First-principles data

formula; symmetry; functional; wavelength (dip in reflectance) [nm]; reflectance (dip in reflectance) [%]
orthorhombic Ba₂PdCuSn₄; Amm2, #38; r²SCAN; 440; 41
orthorhombic ordered Sr₀.₅Ca₀.₅Mg₂Pt; Amm2, #38; r²SCAN; 410; 46
tetragonal Sc₆Sn₂CN; P4/mmm, #123; r²SCAN; 610; 36
cubic ScZrRu₂; Fm3̄m, #225; r²SCAN; 440; 45
Th; Fm-3m; r²SCAN; 600; 72
tetragonal TaAu; P4/nmm, #129; r²SCAN; 400; 48
tetragonal CuGe₂Se₄; P4̄2m, #111; r2SCAN+rVV10; 700; 25
Al3Si; Pm-3m; r²SCAN; 650; 85
LiBaCu2P2; P-3m1; r²SCAN; 490; 25
YbMgAu; Pnma; r²SCAN; 610; 64
orthorhombic Ba₃Au₂In₃; Cmcm, #63; r²SCAN; 510; 43
TmRhSn; P-62m; r²SCAN; 690; 43
tetragonal Ce₂NiO₂Se₂; P4̄m2, #115; r²SCAN; 520; 18
tetragonal Ni₃CuZn₄; I4/mmm, #139; r²SCAN; 420; 36
cubic Ho₄IrIn; F4̄3m, #216; r²SCAN; 610; 44
rhombohedral SrAu₄Zn₂Al; R3̄m, #166; r²SCAN; 570; 65
ScTi2ZnN; P4/mmm; r²SCAN; 630; 48
cubic VN; -; r²SCAN; 450; 41
tetragonal Sm₂Cu₂In; P4/mbm, #127; r²SCAN; 440; 45
orthorhombic Ti₄Mn₃Pt; Pmmm, #47; r²SCAN; 520; 52
HfTi5Mn4; P4/mmm; r²SCAN; 560; 47
Pr3Pt2; R-3; r²SCAN; 410; 37
tetragonal NdRh₂Si₂; I4/mmm, #139; r²SCAN; 470; 37
orthorhombic CuNiRhS₄; Imma, #74; r²SCAN; 740; 39